Computed values

Within r2SCAN meta-GGA, Fe4NiP [Cmmm, #65] is found to have a cell volume V (Z = 2) of 135.6 Å³.
Hg3AsS4Cl [P63mc, #186] was studied in vdW-DF2, where its volume of the unit cell equals 503.1 Å³ and its number of formula units Z equals 2.